Computed values

Calculations on cubic PrH₂ (111)/cubic Ar (111) with r2SCAN+rVV10 yield a minimum interfacial distance of 3.26 Å and a dipole potential step across the interface of 0.30 eV.
With r2SCAN + SOC, we obtain for MgZn7O8 (Cm) a relaxation-time-normalized electrical conductivity of the undoped crystal along its most conductive axis at 900 K of 0.00070 ×10¹⁸ per Ω m s, a second-highest principal conductivity over scattering time at 900 K without doping of 0.00069 ×10¹⁸ per Ω m s and an undoped electrical conductivity over relaxation time along the third principal axis at 900 K of 0.00069 ×10¹⁸ per Ω m s.
Calculations on MgVO₃ (#63) with Boltzmann equation in r2SCAN+U yield an off-diagonal share of the phonon thermal conductivity at 300 K in an r2SCAN+U BTE calculation of 2.50 % and an average phonon linewidth-to-frequency ratio at 300 K from the Boltzmann transport equation with r2SCAN+U of 1.64 %.
Calculations on CaPb2P2 (P63/mmc) with r2SCAN+rVV10 shifted to the HSE06 gap yield an ordinary index no at 589 nm (E ⊥ c) of 4.24 and a real part of the refractive index for E ∥ c at 589 nm of 3.41.
Calculations on Be on Ga's site next to Ti on Ga's site in β-Ga2O3 (C2/m) with PBE0 yield a pair binding energy (isolated defects minus complex) for (Be_Ga-Ti_Ga)⁺¹ from Be_Ga⁰ + Ti_Ga⁺¹ of 0.09 eV, a pair binding energy (isolated defects minus complex) for (Be_Ga-Ti_Ga)⁰ from Be_Ga⁻¹ + Ti_Ga⁺¹ of 0.62 eV and a pair binding energy (isolated defects minus complex) for (Be_Ga-Ti_Ga)⁻¹ from Be_Ga⁻¹ + Ti_Ga⁰ of 0.08 eV.
With r2SCAN+rVV10 shifted to the HSE06 gap, we obtain for Ba2TeF2 (I4/mmm) a long-wavelength index of refraction of 2.07, an electronic part of the relative permittivity (εel) of 4.28, a RI at 589 nm of 2.17, a long-wavelength Δn of 0.083, a birefringence at a wavelength of 589 nm of 0.116 and an Abbe coefficient of 15.
With PBEsol+DMFT, we obtain for ZrNbTi₂Ge₂ (#107) a calculated energy band gap of 0.0 eV.
With r2SCAN with HSE06 band edges, we obtain for YNiSb (F-43m) a p-type limit of EF − EV of -0.97 eV and a depth of the n-type pinning level below EC of -0.96 eV.
With DFT-r2SCAN, we obtain for Sc₃Mg₃Pd₂Pt (#189) an energy width ΔE of the hyperbolic window of 0.00 eV and a ⟨ε2^inter⟩ (800–2500 nm) of 43.
With DFT-r2SCAN, we obtain for RuOF3 (P212121) (at 300 K) a κph of 4.1 W/(m·K), a kL (no isotope scattering) of 4.2 W/(m·K), a lattice thermal conductivity including grain-boundary scattering (100 nm grains) of 3.0 W/(m·K), a lattice component of thermal diffusivity of 1.6 mm²/s, a volumetric specific heat at constant volume of 2.65 MJ/(m³ K) and a heat-capacity-weighted relative anharmonic linewidth (% of phonon frequency) of 1.4.
Calculations on rhombohedral YOF (01-12) covered by monoclinic LaNbO₄ (22-1), coincidence cell 2 with r2SCAN+rVV10 with HSE06 band edges yield a valence-band edge of LaNbO₄ above that of YOF of 0.167 eV and a conduction-band edge of LaNbO₄ above that of YOF of -1.23 eV.
Calculations on holes in BaAu2SiS4 (I222) with r2SCAN + SOC yield a thermopower S with 1e+18 carriers/cm³ at 600 K of 512 uV/K, a thermopower S with 1e+19 carriers/cm³ at 600 K of 316 uV/K, a thermopower S with 1e+20 carriers/cm³ at 600 K of 136 uV/K and a thermopower S with 1e+21 carriers/cm³ at 600 K of 33 uV/K.
With r2SCAN+U, we obtain for Zn₂NiMn₃O₈ (#12) a Zn 3d orbital occupancy per atom of 9.9, a VBM-referenced center of mass of the occupied Zn 3d partial DOS of -6.01 eV, a Ni 3d orbital occupancy per atom of 8.2, a VBM-referenced center of mass of the occupied Ni 3d partial DOS of -3.67 eV, a Mn 3d orbital occupancy per atom of 4.9 and a VBM-referenced center of mass of the occupied Mn 3d partial DOS of -4.72 eV.
Calculations on YVF₆ (#225) with r2SCAN+U yield an E above hull of 53 meV per atom and a calculated density of 3.03 g/cm3.
Calculations on Cu2MoSe4 (I-42m) (at 300 K) with r2SCAN+rVV10 yield a 100 × F_cubic/F_harmonic at classical thermal displacements of 18, a percentage contribution of four-phonon processes to the scattering of heat-carrying phonons of 11 and a tunnelling contribution as a percentage of thermal conductivity of 2.
With r2SCAN+U, we obtain for Na2Ni3Cl8 (R-3m) an E above hull of 20 meV per atom and a calculated density of 2.97 g/cm3.
With DFT-HSE06, we obtain for Tl₂Ge₂O₅ (#60) a mean atomic volume of 19 Å³/atom.
With DFT-r2SCAN, we obtain for WCo₂Ru (#123) an E_form of 0.1 eV per atom.
Calculations on HgP₂ (#96) with DFT-r2SCAN (remark: no self-trapped carrier was found) yield a self-trapping energy of the hole polaron of 0.00 eV.
Calculations on Co₄Ga₃Ge (#123) (-0.5% uniaxial strain parallel to [110]) with DFT-PBEsol yield a magnetization M of 0.2 Bohr magnetons per atom.
With r2SCAN+rVV10, we obtain for LiBa2NpS6 (C2/m) a Np spin moment magnitude (with SOC) of 1.41 μB and a S spin moment magnitude (with SOC) of 0.12 μB.
With DFT-r2SCAN, we obtain for the P–Si complex (PSi–SiN) in beta-trisilicon tetranitride (remark: P_Si–Si_N(-2) can rearrange into a lower defect; some electrons of P_Si–Si_N(-3) may be the host's own; P_Si–Si_N can rearrange into a lower defect) a (-2/-3) charge transition level above the VBM of 4.63 eV.
With DFT-r2SCAN, we obtain for Nd2Co15Ga2 (R-3m) a shear elastic modulus of 52.9 GPa, a Young's modulus of elasticity of 142 GPa, a Poisson coefficient of 0.34, a calculated density of 8.68 g/cm3, a bulk modulus of 153 GPa and a universal elastic anisotropy (AU) of 0.84.
With DFT-r2SCAN, we obtain for BaRu₂Ge₂ (#70) a reflectance at 450 nm of 43 %, a reflectance at 550 nm of 50 %, a reflectance at 633 nm of 44 % and a reflectance at 650 nm of 43 %.